DFT results

Formula; Space group; System; Functional; Remark; Average displacement of first-nearest-neighbor atoms away from the defect site [Å]; Maximum host-atom displacement [Å]
Pb4S2SeTe; Pm; neutral Va_Te defect, 32-atom simulation cell; r2SCAN+rVV10; -; -0.184; 0.253
Ba4PdSeI2; P2/m; neutral Ba vacancy (next to 3 I, 1 Pd and 2 Se), 32-atom cell; r2SCAN; -; 0.149; 0.234
intermetallic Pd2Cu3; C2/m; neutral Va_Cu defect (site 1 of 2), 30-atom simulation cell; r2SCAN; -; -0.019; 0.104
intermetallic ScRhNiZn; F-43m; neutral Zn_Sc defect, 32-atom simulation cell; r2SCAN; -; -0.091; 0.102
GeSH2; Cm; neutral S-on-Ge antisite, 36-atom cell; r2SCAN+rVV10; -; 0.042; 0.249
Hf5TiC2N4; P-3m1; neutral Va_Hf defect (site 2 of 3), 36-atom simulation cell; r2SCAN; -; 0.119; 0.134
cadmium mercury zinc sulfide Cd3Hg2ZnS6; P3m1; neutral Va_Cd defect (site 2 of 3), 48-atom simulation cell; r2SCAN; -; -0.141; 0.186
Sr2MgIr4Ge3; P-4m2; neutral Ir vacancy (site 1 of 3), 30-atom cell; r2SCAN; -; -0.068; 0.089
Sc4PtIn3; P4/mmm; neutral In-on-Pt antisite, 32-atom cell; r2SCAN; -; 0.121; 0.126
intermetallic Mo4Co3; Cmmm; neutral Mo_Co defect, 28-atom simulation cell; r2SCAN; -; 0.062; 0.085
intermetallic Pd4Au3Al; I4/mmm; neutral Va_Au defect (next to 4 Al and 8 Pd), 32-atom simulation cell; r2SCAN; -; -0.102; 0.168
In2Ga6P3As5; P1; neutral In_Ga defect (site 3 of 6), 32-atom simulation cell; r2SCAN; -; 0.134; 0.152
sodium lithium iodide Na4LiI5; R-3m; neutral Va_I defect (site 2 of 3), 30-atom simulation cell; HSE06; -; -0.102; 0.104
intermetallic RuRh7; Fm-3m; neutral Ru_Rh defect (next to 12 Rh), 32-atom simulation cell; r2SCAN; -; -0.013; 0.013
intermetallic ZrVMn4; F-43m; neutral Va_V defect, 24-atom simulation cell; r2SCAN; doubtful; 0.067; 0.185
intermetallic LaRuPd2Al4; R-3m; neutral Al_La defect, 32-atom simulation cell; r2SCAN; -; -0.116; 0.122